First-principles data

formula, symmetry, theory, remark, net moment [μB/formula unit]
BaThAlP₃, Cmcm, r²SCAN+rVV10, -, 0.00
Hf3RuAl3Si2, P-62m, r²SCAN, -, 0.27
Bi₂WO₇, P-1, r²SCAN+rVV10, -, 0.00
MoNiPt₆, P4/mmm, r²SCAN, -, 0.41
MnHg₂, P6/mmm, GGA-PBE, -, 0.00
ScTiBe₄, F-43m, GGA-PBE, -, 1.51
Mg₂VN₃, Cmc2₁, r²SCAN, -, 0.00
AmRe3O12, P63/m, r²SCAN, -, 0.00
BaMn₂In₂, I4/mmm, GGA-PBEsol, -, 0.00
CoCdSn4, I4/mcm, GGA-PBE, -, 0.35
CrAl3, I4/mmm, HISS, not the ground state, 2.86
Li₅Ag(PO₄)₂, Pm, r²SCAN, -, 0.00
V₂PtC, P6₃/mmc, r²SCAN, -, 0.00
hexagonal NiS, -, AM05, -, 0.00
Fr2RbAmF6, R-3m, r²SCAN, -, 6.0
ZnZr(BO₃)₂, R-3, HSE, -, 0.00
CuCrS₂, R3m, GGA-PBEsol, -, 0.00
K₄NiAs₂, Cmcm, GGA-PBE, -, 0.00
TaMnPb₂Si₂, C2/m, GGA-PBE, another spin order may be lower, 3.34
BaCoBi2, Cmcm, GGA-PBEsol, -, 0.34
AlGeSe₃, R-3, r²SCAN+D4, -, 0.00
B19 TiAu, Pmma, AM05+SOC, other calculations of this phase find no net moment, 0.57
LiFe(O2)2, P42/n, HSE, -, 0.00
TiFeO₃, R3c, TPSS, other calculations of this phase find no net moment, 4.0